[r2SCAN] Au9 Cd8 Sr2 (R3̄m): unit cell volume (hexagonal axes) = 1210 Å³, number of formula units Z = 3
[r2SCAN] Cu2HgSnTe4 (Ama2): unit cell volume = 968.2 Å³, number of formula units Z = 4
[PBEsol] LuTa2Ge2 (I4/mmm): unit cell volume (10 atoms) = 185.9 Å³
[SevenNet-0 (machine-learned potential)] Cd3 O2 Zn1 Zr8 (P1) (remark: doubtful: it relaxed to a cell whose proportions differ from the given one's by over 8%): unit cell volume = 275.4 Å³, number of formula units Z = 1
[PBEsol] Au1 In1 O1 Se1 (P4mm): unit cell volume (8 atoms) = 144.3 Å³
[r2SCAN+D3(BJ)-ATM] titanium(II) telluride (P6̄m2): unit cell volume = 41.79 Å³, number of formula units Z = 1
[PBEsol] Sc5C (R-3m): unit cell volume (hexagonal axes) = 372.0 Å³, number of formula units Z = 3, volume per atom = 20.67 Å³
[PBEsol] Al1 Sn1 Zn1 Zr1 (Pmmm): unit cell volume (4 atoms) = 73.10 Å³
[PET-OMAD-S (machine-learned potential)] Ge2 Sn1 Te4 (C2/m): unit cell volume = 403.3 Å³, number of atoms in the cell = 14, volume per atom = 28.80 Å³
[PBE] Bi2 Hg3 (Pn3̄m): unit cell volume = 360.2 Å³, number of formula units Z = 2
[PBEsol] Bi2 Pt5 Sc1 (I4/mmm): unit cell volume (16 atoms) = 326.4 Å³, volume per atom = 20.40 Å³
[MACE-MPA-0 (machine-learned potential)] As3 In4 Sb1 (I4̄2m): unit cell volume = 500.2 Å³, number of formula units Z = 2
[PBEsol] GaAl3BAs5 (R3m): unit cell volume (hexagonal axes) = 628.9 Å³, number of formula units Z = 3
[BEEF-vdW] B1 cadmium monoxide: unit cell volume = 111.4 Å³, number of formula units Z = 4
[r2SCAN] calcium carbonate (R32): unit cell volume (hexagonal axes) = 186.4 Å³, number of atoms in the cell = 15
[r2SCAN+rVV10] La2TeS3 (Pma2): unit cell volume = 299.8 Å³, number of formula units Z = 2